Calculated properties

BaGdAuTe3 [Cmcm] by HSE06 -> theoretical lowest direct bandgap 1.43 eV, theoretical band-gap energy (incl. SOC) 0.97 eV